Computed values

formula; space group; method; result
Au₃CuTa₄Zr₄; I4mm; SOGGA; "conventional cell volume 435.8 Å³; number of formula units Z 2"
SrPd; Cmcm; r²SCAN; "volume of the conventional unit cell 218.0 Å³; number of atoms in the cell 8"